crystal & space group & functional & remark & fixed-lattice dE_VBM/dT at 300 K [meV/K] & fixed-lattice zero-point renormalisation of the valence band edge [meV] & electron–phonon renormalisation of the valence band maximum at 300 K with fixed lattice parameters [meV] \\
\hline
Rb6AlSb3 & P21/m & DFT-r2SCAN & The slope is steeper than 3 meV/K, far beyond any that we have tested, so it's doubtful; By 300 K the gap moves by over half of itself, which is too much for a theory of second order & 0.75 & 61 & 254 \\